Q: What does PW91 give for wurtzite magnesium sulfide?
A: The unit cell volume is 91.97 Å³ and the number of atoms in the cell is 4.

Task: estimate the r2SCAN+rVV10 result for Ba3AsN in P63/m.
Answer: unit cell volume 300.3 Å³, number of atoms in the cell 10 and volume per atom 30.03 Å³

Q: What does PET-OMat-S (machine-learned potential) give for CaLaYCu6 in P6/mmm?
A: The unit cell volume is 352.2 Å³, the number of atoms in the cell is 18 and the volume per atom is 19.57 Å³.

Task: estimate the r2SCAN result for MgPo(BO<sub>3</sub>)<sub>2</sub> in #148.
Answer: unit cell volume (hexagonal axes, 30 atoms) 317.7 Å³